CaGeO3 (space group No. 2), Cl replacing O, site 2i at 0.09 0.1 0.1 by r2SCAN with HSE06 band edges -> transition level above valence band (+1/-1) 3.58 eV, transition level below conduction band (+1/-1) 1.64 eV
Ba3Si3ON5Cl (space group No. 9) by r²SCAN -> hole mass (along c) 0.42 m_e, hole mass (along b) 2.3 m_e, hole mass (normal to the bc plane) 7.6 m_e
Ba3Sn2O7 (space group I4/mmm), holes by r2SCAN with spin–orbit coupling -> Seebeck coefficient at 900 K (doping 1e+18 per cm³) 860 μV/K, Seebeck coefficient at 900 K (doping 1e+19 per cm³) 662 μV/K, Seebeck coefficient at 900 K (doping 1e+20 per cm³) 464 μV/K, Seebeck coefficient at 900 K (doping 1e+21 per cm³) 267 μV/K
La2MoO5 (space group No. 87) by r2SCAN+U -> nearest neighbours (Mo–O) 1.92 Å, nearest neighbours (La–O) 2.42 Å
BaFe2Se4 (space group No. 87), (101) surface plane, 4.3 Å film by GGA-PBEsol (remark: not the ground state; doubtful) -> surface energy 0.52 J/m²
CaSnV2O8 (space group No. 12) by r²SCAN -> mean on site force constant (Ca) 106 N/m, mean on site force constant (Sn) 406 N/m, mean on site force constant (V) 810 N/m, mean on site force constant (O) 256 N/m
Ga8SbAs7 (space group No. 216), p-type conduction by r2SCAN with spin–orbit coupling (remark: The undoped crystal's own electrons and holes change the coefficient by 10 μV/K or more up to 10¹⁸ per cm³ at 600 K and up to 10¹⁹ at 900 K, and the second set's often at heavier doping and lower temperature too. Those values, of which some even have their sign reversed, hang on the gap, and on giving electrons and holes the same relaxation time. r2SCAN usually makes a gap too narrow. HSE06 gives these bands a gap of 0.83 eV) -> Seebeck coefficient at 600 K (doping 1e+18 per cm³) 465 μV/K, Seebeck coefficient at 600 K (doping 1e+19 per cm³) 332 μV/K, Seebeck coefficient at 600 K (doping 1e+20 per cm³) 163 μV/K, Seebeck coefficient at 600 K (doping 1e+21 per cm³) 67 μV/K
Sc2Ru6BC (space group No. 225) by r²SCAN -> elastic constant (C11) 460 GPa, elastic constant (C12) 124 GPa, elastic constant (C44) 100 GPa
SrYAgS3 (space group No. 62) by r2SCAN shifted to the HSE06 gap -> refractive index at 589 nm (along a) 2.52, refractive index at 589 nm (along b) 2.55, refractive index at 589 nm (along c) 2.55
Fr2WF6 (space group No. 139) by r2SCAN+U shifted to the HSE06 gap -> refractive index at 589 nm (across c) 1.58, refractive index at 589 nm (along c) 1.57
Ca3NiZn (space group C2/m) by r²SCAN -> unscreened plasma energy of free electrons 3.40 eV, least unscreened plasma energy over polarisations 2.30 eV, lowest plasmon 10.31 eV, plasmonic quality −ε1/ε2 at 633 nm 0.79, sunlight absorbed by an opaque piece 34 %, daylight through a 10 nm film 41 %
MgZn5Te6 (space group No. 25) by GGA-PBEsol -> lowest optical phonon at the zone centre (negative if imaginary) 33.91 cm⁻¹, mean electronic relative permittivity 8.394, mean lattice thermal conductivity at 300 K 12.17 W/(m K), mean lattice thermal conductivity at 300 K with a single isotope of each element 12.52 W/(m K), long-wavelength refractive index (mean over directions) 2.897
CuGa3P2Se2 (space group No. 115) by r2SCAN with spin–orbit coupling (remark: The undoped crystal's own electrons and holes change the coefficient by 10 μV/K or more up to 10¹⁹ per cm³ at 900 K, and the second set's often at heavier doping and lower temperature too. Those values hang on the gap, and on giving electrons and holes the same relaxation time. r2SCAN usually makes a gap too narrow. HSE06 gives these bands a gap of 1.53 eV) -> undoped carriers of each sign (600 K) 1.1e+16 per cm³, undoped carriers of each sign (900 K) 4.4e+17 per cm³
antiperovskite Ca3BiN, Bi vacancy defect, in the growth that favours it most by r2SCAN with HSE06 band edges (remark: further charges may be stable) -> formation energy with Fermi level at valence band top (charge +2) -0.24 eV, formation energy with Fermi level at valence band top (charge +1) -0.11 eV, formation energy with Fermi level at valence band top (charge 0) 0.93 eV
Cs2Ac2PaSe6 (space group No. 12) by r2SCAN+rVV10 -> mean Bader charge (Cs) 0.80 e, mean Bader charge (Ac) 2.00 e, mean Bader charge (Pa) 2.13 e, mean Bader charge (Se) -1.29 e
Cs2MnF5 (space group P4/mmm), +1.5% biaxial strain in the (001) plane by HSE (remark: not the ground state) -> largest spin moment on one atom 3.770 μB
La6Co2Zn (space group No. 71) by r²SCAN -> electrons per atom (filled shells, La 5d) 2.4, band centre from the Fermi level (filled shells, La 5d) -1.44 eV, electrons per atom (filled shells, La 4f) 0.2, band centre from the Fermi level (filled shells, La 4f) -1.22 eV, electrons per atom (filled shells, Co 3d) 7.9, band centre from the Fermi level (filled shells, Co 3d) -1.64 eV
Sc5SeS4 (space group No. 71) by r²SCAN -> resistivity times mean free path along worst axis 11.1 ×10⁻¹⁶ Ω m²
HfNb3Se6 (space group No. 148) by GGA-PBEsol -> electron effective mass 0.80 electron masses
LiCuMn2O6 (space group Cm) by r2SCAN+U -> volume 12.1 Å³ per atom
BiPdSe (space group No. 198), (111) surface plane, terminated by Bi over Pd by r²SCAN -> work function 4.21 eV
ZnSnAsP (space group No. 9) by r²SCAN -> static dielectric constant 14.2
Al3InN2PAs (space group No. 25) by LDA -> density of states within about 0.4 eV of the Fermi level 0.141 states/eV per atom
LaCrTaO6 (space group No. 163) by HSE -> sizes of the largest moments within atomic spheres (Cr) 1.69 μB
Pu2O2S (space group No. 164), +1.6% uniaxial strain along [0001] by r²SCAN -> lowest optical phonon at the zone centre (negative if imaginary) 81.61 cm⁻¹
Sc4SnBiTe2 (space group No. 10) by r2SCAN-L -> density of states within about 0.2 eV of the Fermi level 0.368 states/eV per atom
Zr4STe7 (space group No. 156) by BEEF-vdW -> volume 31.9 Å³ per atom
Na2PdSe2 (space group No. 36), (100) surface plane, 3.7 Å film by SCAN+rVV10 -> surface electron affinity 2.82 eV
ZrNb3O6 (space group No. 148), (21-34) surface plane, terminated by Zr0.5Nb0.5O2 (out of ZrNb3O6) over Zr0.5Nb2.5O4 (out of ZrNb3O6) and ZrNb3O6 by r²SCAN -> surface energy 1.38 J/m²
TiRuSi (space group No. 62), +2% uniaxial strain along [010], other dimensions held by r2SCAN+D3(BJ) (remark: doubtful: the average over energy may be far from the value at the Fermi level itself, and can even change the other way) -> density of states within about 0.4 eV of the Fermi level 0.426 states/eV per atom
K3ScV2O8 (space group No. 164) by r²SCAN (remark: has imaginary modes) -> most imaginary phonon frequency -37 cm-1, highest phonon frequency 1011 cm-1, highest longitudinal phonon frequency at gamma 1011 cm-1
Fe8Cu (space group I4/mmm) by r²SCAN -> site moments (Cu) 0.16 μB